First-principles data

compound & space group & functional & result \\
\hline
FeCaO₂Br & #12 & r2SCAN & unit cell volume (20 atoms) 346.8 Å³ \\
L21 SnFe₂Ti & - & SCAN & unit cell volume 214.2 Å³; number of formula units Z 4 \\